1. AuCa₂Cu (P4/mmm): MACE-MPA-0 (machine-learned potential) volume 23.5 Å³ per atom
2. chalcopyrite-type zinc silicon diphosphide: N12 hole mass (harmonic mean over directions) 0.309 m_e; vs experimental value: hole mass 0.4 m_e (300 K, Hall effect)
3. RuV₃Zr₂ (P6₃/mmc), substitutional hafnium on the zirconium site, site fraction 1/12: DFT (r2SCAN) density of states within about 0.4 eV of the Fermi level 0.954 states/eV per atom
4. La3Cu2In7 (Cmmm): DFT (r2SCAN) resistivity times mean free path along worst axis 55.5 ×10⁻¹⁶ Ω m²
5. C₆H₁₅ClN₄O₂ (P1): r2SCAN+rVV10 calculated band gap 5.42 eV
6. Bi₈La₄Pd₃ (P4̄m2): r2SCAN+rVV10 states at Fermi level with spin-orbit coupling 0.62 per eV per atom
7. Ta3WSe8 (Cm): r2SCAN+rVV10 magnetic moment 0.08 μB per atom
8. (010) ordered GdI₀.₅Cl₂.₅ surface (Amm2): DFT (r2SCAN) surface energy 0.42 J/m²